Simulation summary

At the r²SCAN+D3(BJ)-ATM level, the (010) surface of V2Ti2O7 (#12) (4.3 Å film) shows a surface electron affinity χ of 3.84 eV.
According to r²SCAN, the (101) surface of PdPt2F9 (#5) (PtF2 termination above F, from the bulk band edges) has a surface electron affinity χ of 7.16 eV.
According to HSE, the (21-30) surface of 6H-ZnSe (P63mc) (ending in half a plane of ZnSe over ZnSe, from the bulk band edges) has a surface electron affinity χ of 3.87 eV. As measured, ZnSe (F-43m) has a surface electron affinity of 3.9 eV.
At the HSE level, a 2D sheet of RhTeBr shows an electron affinity χ of 4.12 eV.
At the r²SCAN+rVV10 level, the (010) surface of C30H28CuN8O6S2 (P-1) (ending in S over H, from the bulk band edges) shows a surface electron affinity χ of 4.23 eV.
At the HSE level, the (010) surface of Tutton salt Cs2Fe(SO4)2·6H2O (O termination above OH, from the bulk band edges) shows a surface electron affinity χ of 1.03 eV.
According to r²SCAN, the (100) surface of Cs2H2SiP4O14 (#2) (HO2 termination above O, CsO3, Cs, 2 P, P, P and 4 O, from the bulk band edges) has a surface electron affinity χ of 1.28 eV.
According to r²SCAN+rVV10, the (110) surface of Ba2Ca2BiSbS (I4mm) (ending in half a plane of Ca over Ba2BiSbS, from the bulk band edges) has a surface electron affinity χ of 1.90 eV.
According to r²SCAN, the (110) surface of stannite-type copper manganese tin selenide (0.5 Se (out of Cu2Se2) termination above MnSnSe2, from the bulk band edges) has a surface electron affinity χ of 5.24 eV.
According to r²SCAN+rVV10, the (110) surface of ordered BaTe0.5Se2.5 (#8) (BaSe2 termination above Te, from the bulk band edges) has a surface electron affinity χ of 3.84 eV.
According to HSE, the (10-11) surface of BaCa2Sb2 (#164) (Ca termination above Sb, from the bulk band edges) has a surface electron affinity χ of 1.97 eV.
At the r²SCAN level, a 2D sheet of In2GaTeSe2 (remark: doubtful) shows an electron affinity χ of 3.97 eV.
According to r²SCAN, the (0001) surface of Al6(BO3)5F3 (#176) (BO3 termination above 3 Al, from the bulk band edges) has a surface electron affinity χ of 1.34 eV.
At the HSE level, the (10-1) surface of monoclinic double perovskite strontium yttrium niobate (O termination above O and O, from the bulk band edges) shows a surface electron affinity χ of 1.95 eV.
At the BEEF-vdW level, the (010) surface of ZnTe (Pmmn) (13.2 Å film) shows a surface electron affinity χ of 3.76 eV. In experiments on ZnTe (cubic, F-43m), the surface electron affinity is 3.53 eV (298 K).
According to HSE, the (010) surface of ZnAu2F8 (#14) (F termination above AuF2 (out of AuF3), F (out of AuF3) and Zn, from the bulk band edges) has a surface electron affinity χ of 5.95 eV.